Computed values

With DFT-PBEsol, we obtain for SnGe₃C₂ (P3m1) a density of electronic states g(E) within roughly 0.2 eV on either side of the Fermi level of 0.150 states/eV per atom, a VRH shear modulus G of 51.57 GPa, a Hill-averaged Young's modulus of 131.8 GPa, an elastic constant C11 of 157.7 GPa, an elastic constant C12 of 64.11 GPa and an elastic constant C13 of 57.50 GPa. Calculations on TaCuGe₂ (P4/mmm) with MS1 yield a density of electronic states g(E) within roughly 0.2 eV on either side of the Fermi level of 0.509 states/eV per atom and an average electron speed at the Fermi level of 6.012 10⁵ m/s.